Compound; Space group; Theory; Magnetic moment [μB per formula unit]
AuSiP; P2₁3; r²SCAN; 0.00
U(HPO3)2; P-3m1; r2SCAN+rVV10; 0.00
MgBr₂O₄; P2₁/c; r²SCAN; 0.00
BaNiCu₉P₄; C2/m; GGA-PBE; 0.00
Pt2TiO6; P2/m; HSE; 0.00
AgIn₃P₂Te₂; P4̄m2; r2SCAN+rVV10; 0.00
MgCdIn₂; C2/m; r²SCAN; 0.00
TaFeIrNi; Pmmm; r²SCAN; 1.86